## Ba2AgAu3Bi4 in P-4m2
r2SCAN+rVV10 results
average interband dielectric loss factor ε″ over the 800–2500 nm band: 18

## Sc3PtCu2 in P-3m1
r2SCAN results
average interband dielectric loss factor ε″ over the 800–2500 nm band: 28